When WPt2S2Se4 in P3m1 is calculated with rVV10, the unit cell volume is 191.9 Å³ and the number of atoms in the cell is 9.
When rhombohedral lanthanum aluminum oxide in R-3c is calculated with r²SCAN+D4, the cell volume (hexagonal axes, Z = 6) is 324.9 Å³ and the volume per atom is 10.83 Å³.
We ran PBE0 on ZnIn2Te2Se2 in C2 and found that its unit-cell volume is 435.5 Å³, its number of formula units Z is 2 and its volume per atom is 31.11 Å³.
When rock salt ytterbium monophosphide is calculated with BEEF-vdW, the unit-cell volume is 182.3 Å³ and the number of atoms in the cell is 8.
When HfFe2InSb in I4mm is calculated with PBE, the unit cell volume (10 atoms) is 189.5 Å³.
We ran r²SCAN+rVV10 on Sr16CoCuSi30 in Pmm2 and found that its conventional cell volume (48 atoms) is 1074 Å³ and its volume per atom is 22.37 Å³.
We ran HSE06 on Ba4GaGe7 in P-6m2 and found that its cell volume V is 335.7 Å³ and its number of atoms in the cell is 12.
When Ba3Ni2Cr(P2O7)3 in P-1 is calculated with r²SCAN+U, the unit cell volume (Z = 2) is 863.9 Å³.
We ran r2SCAN on NaBrF2 in I-4m2 and found that its volume of the unit cell (8 atoms) is 191.6 Å³ and its volume per atom is 23.95 Å³.
We ran SevenNet-l3i5 (machine-learned potential) on Mn3Pt in P-4m2 (remark: doubtful) and found that its unit-cell volume (Z = 1) is 49.51 Å³.
We ran WC on La4O3 in I4/mmm and found that its volume of the conventional unit cell (14 atoms) is 270.5 Å³.
We ran WC on MgGeSb2 in P3m1 and found that its unit-cell volume (4 atoms) is 129.5 Å³.